* BaRhNp2S4 (Cmcm): r²SCAN formation energy from the elements -1.9 eV/atom
* C2H6Cl5TaSe (Cmc2_1): HSE06+D3(BJ) (remark: doubtful: it includes the strain energy of another functional's geometry) formation energy from the elements -0.7 eV/atom
* LaLuTa2N4O2 (Fmm2): HSE (remark: doubtful: it includes the strain energy of another functional's geometry) formation energy from the elements -2.0 eV/atom
* TlSn5Br12 (C2/m): r2SCAN+rVV10 formation energy from the elements -0.8 eV/atom